Calculated properties

crystal & space group & functional & remark & bulk-to-shear modulus ratio & longitudinal sound velocity [km s⁻¹] & shear-wave speed c$_{s}$ [km s⁻¹] & Debye velocity [km s⁻¹] & Debye temp. [K] & minimum lattice contribution to the thermal conductivity [W/mK] \\
\hline
ZrTeSe$_{4}$ & P2/m & r²SCAN+rVV10 & - & 1.55 & 3.28 & 1.93 & 2.14 & 212 & 0.44 \\
ErZnSn2 & P4/nmm & r²SCAN & metallic, and in good metals electrons carry most of the heat & 2.02 & 3.66 & 2.00 & 2.23 & 234 & 0.53 \\